Calculated properties

CrB-type ScSi (Cmcm)
functional: PET-OMAD-S (machine-learned potential)
unit cell volume (Z = 4): 141.0 Å³

tetragonal ordered Mg₀.₅Hg₀.₂₅Cd₀.₂₅Se (I4̄2m, #121)
functional: r2SCAN+rVV10
unit cell volume (16 atoms): 437.0 Å³

Bi2NbO5 (P2)
functional: r2SCAN+rVV10
cell volume V (Z = 10): 1214 Å³

triclinic C₂₀H₁₆Br₄FeS₈Se₈ (P1̄, #2)
functional: r2SCAN+D3(BJ)
unit-cell volume (Z = 2): 1791 Å³

rhombohedral InAl₃O₆ (R3, #146)
functional: DFT-PBEsol
volume of the unit cell (hexagonal axes): 286.1 Å³
number of formula units Z: 3

rock-salt MgS (Fm3̄m, #225)
functional: DFT-PBEsol
unit cell volume (Z = 4): 139.0 Å³

Mn7InN2 (Fm-3m)
functional: DFT-r2SCAN
cell volume (Z = 4): 515.2 Å³

cubic TaCoNiTi (F4̄3m, #216)
functional: DFT-r2SCAN
remark: doubtful: the cells may be in different spin or electronic states, so their differences needn't come from the stated change
unit-cell volume: 224.7 Å³
number of formula units Z: 4

SbGa3NAs3 (Pm)
functional: MACE-MPA-0 (machine-learned potential)
remark: doubtful: it relaxed to a cell whose proportions differ from the given one's by over 8%
cell volume: 176.6 Å³
number of atoms in the cell: 8

monoclinic Mg₆Ga₃Si₂Ge (C2, #5)
functional: r2SCAN+SOC
cell volume: 464.0 Å³
number of formula units Z: 2

monoclinic LaInZnTeSe₂ (Pm, #6)
functional: DFT-HSE06
conventional cell volume (Z = 2): 393.2 Å³

cubic ordered Mg₂Si₀.₅Ge₀.₅O₄ (F4̄3m, #216)
functional: rigid-ion Morse (force field)
unit-cell volume (56 atoms): 562.3 Å³
volume per atom: 10.04 Å³